We ran r2SCAN+U and HSE06 on nickel aluminum fluoride (NiAlF5) (space group Immm) and found that its highest longitudinal-optic (LO) polar mode frequency is 865 cm⁻¹.
When Pb substituting for As in La4BiAs2 (space group P21/m) (1 in 8) is calculated with PBEsol, the substitutional energy is 2.29 eV.
We ran r2SCAN on La2Zn5Pb intermetallic (space group Cmcm) and found that its La 5d PDOS at E_F (states/eV/La atom) is 0.92, its La 4f PDOS at E_F (states/eV/La atom) is 0.092, its Zn 3d PDOS at E_F (states/eV/Zn atom) is 0.008, its Pb 6s PDOS at E_F (states/eV/Pb atom) is 0.008 and its Pb 6p PDOS at E_F (states/eV/Pb atom) is 0.24.
When Li5CuO2S (space group P4/mmm) is calculated with r2SCAN, the cell volume per atom is 12.4 Å³ per atom.
We ran HSE06, corrected for spin-orbit coupling on MnIrSn intermetallic (space group F-43m) and found that its formation enthalpy is -0.34 eV atom⁻¹.
When L10 FeNi (space group P4/mmm) is calculated with PBEsol, the unit-cell parameter a is 2.466 Å, the unit cell dimension c is 3.534 Å, the volumetric mass density is 8.848 g/cm3, the mean nearest-neighbor separation is 2.466 Å and the smallest interatomic separation is 2.466 Å. Experimentally, it has a = 2.533, c = 3.582 Å (tetrataenite, tetraauricupride type, primitive tetragonal cell, Z=1). Experimentally, FeNi (tetrataenite, P4/mmm) has a density of 8.28 g/cm³.
We ran r2SCAN on BaAl2O3(TeO3) (space group P-1) and found that its cell volume per atom is 14.8 Å³ per atom.
When barium calcium strontium fluoride (Ba2CaSr3F6) (space group C2/m) is calculated with HSE06, the cell volume per atom is 26.5 Å³ per atom.
When UCm3O7 (space group Cmcm) is calculated with r2SCAN+U, the average Bader charge of U is 2.78 e, the mean net atomic charge of curium from Bader analysis is 2.13 e and the average Bader charge of O is -1.31 e.
We ran r2SCAN on Ag8Te (space group I4/mmm) and found that its Im ε_inter at ħω = 3 eV is 8.1 and its Im ε_inter at ħω = 5 eV is 4.4.
We ran r2SCAN+U on ZnNiMnF6 (space group P-31c) (at 300 K) and found that its lattice thermal conductivity κ_L is 5.5 W m-1 K-1, its lattice thermal conductivity κ_l in the absence of isotopic disorder is 5.5 W m-1 K-1, its lattice thermal conductivity at a grain size of 100 nm is 4.1 W m-1 K-1, its phonon thermal diffusivity is 1.8 mm²/s, its C_V is 3.02 MJ/(m³ K) and its anharmonic phonon line width in % of frequency (heat-capacity-weighted average) is 2.5.
We ran HSE06 on the H interstitial in InNbO4 (indium niobate) (space group P2/c) (remark: further charges may be stable) and found that its spectral width of the emission at T = 300 K (h⁺ capture, initial q = 0) is 0.69 eV.
When Cs4TlSbCl12(101) (space group I41/amd) (terminated by Cl (out of TlCl4), with a half-occupied layer of Cl, SbCl2 (out of SbCl3) and Cl beneath, from the bulk band edges) is calculated with r2SCAN+rVV10, the surface ionization potential is 7.04 eV.
When NbVCo2Sn2 intermetallic (space group Pm) is calculated with HSE06, the calculated E_g (direct) is 1.41 eV, the calculated electronic band gap E_g with SOC included is 1.28 eV and the calculated direct band gap with SOC is 1.38 eV.
We ran r2SCAN on RbEuPO4 (space group Pnma) and found that its magnetization is 0.79 T.
We ran r2SCAN on TiMoN2 (space group P4/mmm) (remark: has imaginary modes) and found that its lowest phonon frequency ω_min (imaginary shown as negative) is -272 cm⁻¹ and its largest phonon frequency in the Brillouin zone is 631 cm⁻¹.
We ran r2SCAN on Cu3PS4 (copper thiophosphate) (space group P-43m) and found that its electronic density of states near the Fermi level (within about 0.4 eV) is 0.164 states/eV per atom.
When Si3B4O12(001) (space group P1) is calculated with r2SCAN+rVV10 (remark: may be polar), the E_surf is 2.84 J/m^2.
We ran r2SCAN on CaMgPtIn intermetallic (space group Cmc21) and found that its nearest-neighbour Mg–Pt distance is 2.73 Å, its nearest-neighbour Pt–In distance is 2.80 Å and its nearest-neighbour Ca–Pt distance is 2.96 Å.
We ran rSCAN on a sheet of BiSb3SeTe5 (remark: doubtful) and found that its m_h* (harmonic average over directions) is 0.270 m0.
When a (111) slab of silver manganese fluoride (AgMnF6) (space group P-1) is calculated with r2SCAN, the E_surf is 0.39 J/m^2.
We ran HSE06 on tin titanium oxide (Sn2TiO4) (space group P42/mbc) (remark: doubtful: the cell is unstable against strain in DFT) and found that its second-order elastic constant C44 is 21.84 GPa and its ν_H is 0.377.
We ran r2SCAN on Sr2ZnAsN (space group P21/m) (at 300 K) and found that its 50% thermal conductivity accumulation frequency is 56 cm⁻¹ and its 90% thermal conductivity accumulation frequency is 122 cm⁻¹.
When rhodium tin arsenide (Rh2SnAs) (space group P21/c) is calculated with r2SCAN, the cell volume per atom is 16.9 Å³ per atom.
When Ba2AuCu (space group R3m) is calculated with optB88-vdW, the bulk modulus B_0 is 20 GPa.
When a sheet of Ga4TeSeS2 (space group Pm) (3 layers) is calculated with r2SCAN+D3(BJ)-ATM, the cleaving energy is 0.20 J/m^2.
We ran PBEsol on ZnCd4SSe4 (space group Imm2) (+1.5% shear strain between [100] and [010]) and found that its lowest Γ-point phonon frequency excluding acoustic modes (imaginary reported as negative) is 33.95 cm⁻¹.
We ran r2SCAN+rVV10 on Ga2GeTe (space group I-42d) and found that its electron band mass is 0.06 m0.
We ran r2SCAN on the neutral Ag vacancy in Ca2Pd3Ag intermetallic (space group P63/mmc) (36-atom cell) and found that its electronic density of states near the Fermi level (within about 0.4 eV) is 0.382 states/eV per atom.
When Lu2WO6 (space group P2/c) (at 600 K) is calculated with r2SCAN, the lattice thermal conductivity κ_L is 2.8 W m-1 K-1, the lattice thermal conductivity κ_l in the absence of isotopic disorder is 2.8 W m-1 K-1, the lattice thermal conductivity at a grain size of 100 nm is 2.3 W m-1 K-1, the phonon thermal diffusivity is 0.87 mm²/s, the C_V is 3.21 MJ/(m³ K) and the anharmonic phonon line width in % of frequency (heat-capacity-weighted average) is 4.3.
When Te incorporated on the Se sublattice (site 2 of 5) in tantalum tin selenide (TaSn4Se10) (space group P-3m1) (1 in 30) is calculated with HISS (remark: doubtful), the electronic density of states near the Fermi level (within about 0.4 eV) is 0.167 states/eV per atom.
When Ti2VSiP5 (space group P212121) is calculated with r2SCAN+rVV10, the energy relative to the most stable decomposition products is 84 meV/atom, the E_coh is 4.92 eV atom⁻¹ and the DOS(E_F) is 0.23 per eV per atom.